Simulation summary

We ran DFT-r2SCAN on MnCoIr6 [P4/mmm] and found that its interband ε2 (3 eV) is 20 and its interband ε2 (5 eV) is 7.6. When CaAu2Ge [Cmcm] is calculated with DFT-r2SCAN, the states at Fermi level with spin-orbit coupling is 0.33 per eV per atom. When C2 Si2 U3 [#139] is calculated with DFT-r2SCAN, the net moment is 0.2 μB/atom. We ran HSE06 + spin-orbit coupling on holes in liberite (Li2BeSiO4) and found that its highest power factor over relaxation time (300 K) is 12 ×10¹⁰ W/(m K² s), its highest power factor over relaxation time (600 K) is 23 ×10¹⁰ W/(m K² s) and its highest power factor over relaxation time (900 K) is 25 ×10¹⁰ W/(m K² s). When Cd3InAlS6 [R3m] (on the lattice of Zn3InAlS6) is calculated with HSE06+D3(BJ), the calculated band gap is 1.0 eV. When TiNiGa [P-6m2] is calculated with DFT-r2SCAN, the interband ε2 (0.5 eV) is 19, the interband ε2 (0.75 eV) is 36, the interband ε2 (1 eV) is 27, the interband ε2 (1.25 eV) is 21, the interband ε2 (1.5 eV) is 24 and the interband ε2 (2 eV) is 22. We ran DFT-PBEsol on K1 Se2 Sm1 [#166] and found that its lattice constant a is 4.271 Å, its lattice constant c is 22.45 Å, its density is 4.880 g/cm³ and its mean distance to the nearest neighbour is 3.009 Å. When Am1 Ba2 O6 Ta1 [#12] is calculated with DFT-r2SCAN, the effective density of valence states at 300 K is 2.4e+20 per cm³, the distance to the next valence band of its spin is 0.13 eV and the distance to the valence top of the other spin is 2.54 eV. When Ga1 Si1 Sr1 Zn2 [#107] is calculated with PBEsol+D3(BJ)+U, the density of states within about 0.2 eV of the Fermi level is 0.228 states/eV per atom. We ran DFT-r2SCAN on Au2 Pd8 Tl1 [#12] and found that its energy of formation is -0.1 eV/atom. We ran r²SCAN + spin-orbit coupling on electrons in Cd3O2S [Cc] (remark: The undoped crystal's own electrons and holes change the coefficient by 10 μV/K or more up to 10¹⁸ per cm³ at 600 K and up to 10¹⁸ at 900 K, and the second set's often at heavier doping and lower temperature too. Those values hang on the gap, and on giving electrons and holes the same relaxation time. r2SCAN usually makes a gap too narrow. HSE06 gives these bands a gap of 1.14 eV) and found that its Seebeck coefficient at 900 K (doping 1e+18 per cm³) is -204 μV/K, its Seebeck coefficient at 900 K (doping 1e+19 per cm³) is -171 μV/K and its Seebeck coefficient at 900 K (doping 1e+20 per cm³) is -70 μV/K. When Mg14MnFeO16 [Pmmm] is calculated with r²SCAN+U, the field gradient Vzz (Mn) is -1.74 ×10²¹ V/m², the field gradient's asymmetry (Mn) is 0.02, the quadrupole coupling size (Mn) is 13.9 MHz, the highest NQR line (Mn) is 4.18 MHz, the field gradient Vzz (Fe) is 16.9 ×10²¹ V/m² and the field gradient's asymmetry (Fe) is 0.19.